formula & space group & theory & hyperbolic bandwidth [eV] & average imaginary part of the interband relative permittivity (800–2500 nm) \\
\hline
monoclinic Y3Ba2Se6 & C2/m & r2SCAN+rVV10 & 0.01 & 0.17 \\
Sc4Pd2AuIn & R-3m & DFT-r2SCAN & 0.00 & 29 \\
orthorhombic Cu3As & Pmmn & DFT-r2SCAN & 0.00 & 41 \\
hexagonal Zn6Au3Sr2 & P-62m & DFT-r2SCAN & 0.00 & 47 \\